First-principles data

formula & symmetry & case & functional & density of states within about 0.2 eV of the Fermi level [states/eV per atom] & spin polarisation near the Fermi level [%] & largest spin moment on one atom [μB] \\
\hline
AlCo & P2_13 & at the lattice parameters of PtAl & GGA-PBEsol & 1.131 & -42.38 & 0.832 \\